K2NiF4-type Rb2MgF4 (I4/mmm, #139)
functional: MACE-MPA-0 (machine-learned potential)
unit cell volume: 239.0 Å³
number of formula units Z: 2

Ni2TeS2 (P-3, #147)
functional: r2SCAN+rVV10
unit cell volume: 1084 Å³
number of formula units Z: 12
volume per atom: 18.06 Å³

cementite (Fe3C)
functional: r2SCAN
unit cell volume (Z = 4): 154.1 Å³

Ag2GeSiSe4 (Fmm2, #42)
functional: PBEsol
unit cell volume: 769.0 Å³
number of formula units Z: 4

Sc2SnC MAX phase
functional: r2SCAN
unit cell volume: 145.9 Å³
number of formula units Z: 2

Li5AlSe4 (P-42m)
functional: r2SCAN
unit cell volume (Z = 1): 198.5 Å³
volume per atom: 19.85 Å³

Co3Ga2Ge2 (Immm)
functional: MACE-MPA-0 (machine-learned potential)
unit cell volume: 184.4 Å³
number of formula units Z: 2

Ga8P3NAs4 (R3m, #160)
functional: GFN1-xTB (tight binding)
unit cell volume (hexagonal axes, 48 atoms): 1054 Å³

fluorite CdF2
functional: rev-vdW-DF2
unit cell volume (Z = 4): 159.5 Å³

NaBaLaWO6 (Pnnn)
functional: r2SCAN
unit cell volume: 603.6 Å³
number of formula units Z: 4

WGa (I41/amd)
functional: PBEsol
unit cell volume (16 atoms): 243.7 Å³

PdAs6H12O4 (C2/m, #12)
functional: rev-vdW-DF2
remark: doubtful: two programs disagree under rev-vdW-DF2
unit cell volume (Z = 2): 661.2 Å³